Simulation summary

When the $\mathrm{N_{Se}}$ defect in tetragonal ordered Ba$_{0.5}$Sr$_{0.5}$CuSeF [P4mm, no. 99] (Wyckoff position 1a (0, 0, 0.5)) is calculated with DFT-HSE06, the transition level above valence band (0/-1) is 0.91 eV and the transition level below conduction band (0/-1) is 1.62 eV. When Na3LiBe2F8 [P21/c] is calculated with DFT-r2SCAN, the mean Bader charge (Na) is 0.91 e, the mean Bader charge (Li) is 0.91 e, the mean Bader charge (Be) is 1.78 e and the mean Bader charge (F) is -0.90 e. When hexagonal intermetallic CaNi$_{2}$Ga$_{9}$ [P6/mmm, no. 191] is calculated with DFT-r2SCAN (remark: metallic, and in good metals electrons carry most of the heat), the bulk over shear modulus is 3.83, the longitudinal sound speed is 4.08 km/s, the transverse sound speed is 1.80 km/s, the mean sound speed is 2.03 km/s, the Debye temperature is 234 K and the minimum lattice thermal conductivity is 0.64 W/(m K). When orthorhombic intermetallic MnPd$_{4}$Zn$_{3}$ [Pmmm, no. 47] is calculated with DFT-r2SCAN, the bulk modulus is 155 GPa. When triclinic FeS$_{2}$O$_{6}$ [P-1, no. 2] is calculated with r2SCAN+U and HSE06, the static dielectric constant is 6. When rhombohedral KAl$_{2}$NbO$_{6}$ (potassium aluminum niobium oxide) [R3, no. 146] is calculated with DFT-PBEsol, the lowest optical phonon at the zone centre (negative if imaginary) is 174.7 cm⁻¹, the mean electronic relative permittivity is 4.240, the long-wavelength refractive index (mean over directions) is 2.059 and the birefringence (extraordinary less ordinary index) is -0.099. When rhombohedral LuRhH$_{6}$ (lutetium rhodium hydride) [R-3m, no. 166] is calculated with DFT-r2SCAN (remark: without LO-TO splitting), the highest zone-center phonon frequency is 2089 cm⁻¹. We ran HISS on tetragonal intermetallic CoNi$_{2}$Ga [P4/mmm, no. 123] (remark: doubtful: the cell isn't fully relaxed) and found that its net magnetic moment is 0.9 μB per atom. We ran r2SCAN+rVV10 on LaCe2I6 [P-1] and found that its magnetisation is 0.096 T. We ran r2SCAN+rVV10 with HSE06 band edges on the I4$_{1}$/amd CaCrO$_{4}$ (110)/Pnma SrCaSi (100) heterojunction and found that its valence offset (film less substrate) is -2.73 eV and its conduction offset (film less substrate) is -0.01 eV. When mobile electrons in monoclinic SrSn$_{2}$F$_{6}$ (strontium tin fluoride) [C2/c, no. 15] is calculated with HSE06 + SOC, the highest power factor over relaxation time (300 K) is 16 ×10¹⁰ W/(m K² s), the highest power factor over relaxation time (600 K) is 33 ×10¹⁰ W/(m K² s) and the highest power factor over relaxation time (900 K) is 41 ×10¹⁰ W/(m K² s). We ran r2SCAN+rVV10 on MnNbTe5 [P21/m] and found that its formation energy is -0.4 eV per atom.